## CaF2-type CoSi2
DFT-PBEsol results
unit cell volume (12 atoms): 149.9 Å³